First-principles data

Crystal & Space group & Method & Remark & Result \\
\hline
CsCl-type CoFe & - & rSCAN & - & unit cell volume 22.72 Å³; number of formula units Z 1 \\
Hf5Cd & P4/mmm & r2SCAN & - & unit cell volume 132.0 Å³; number of atoms in the cell 6 \\
BeZn2Se2Te & P3m1 & r2SCAN & - & unit cell volume 272.8 Å³; number of atoms in the cell 12 \\
Hf3Fe4Ga & R-3m & r2SCAN+rVV10 & - & unit cell volume (hexagonal axes) 338.2 Å³; number of atoms in the cell 24 \\
PtCuAl4 & I422 & SevenNet-0 (machine-learned potential) & - & unit cell volume (12 atoms) 188.3 Å³ \\
Hf6WSi & Pm-3 & r2SCAN & - & unit cell volume (Z = 1) 159.0 Å³ \\
HgZnSSe & P3m1 & vdW-DF-C09 & - & unit cell volume 96.86 Å³; number of atoms in the cell 4 \\
NbMo3S7Se & Pm & GFN1-xTB (tight binding) & doubtful: it relaxed to a cell whose proportions differ from the given one's by over 8% & unit cell volume (Z = 1) 209.9 Å³ \\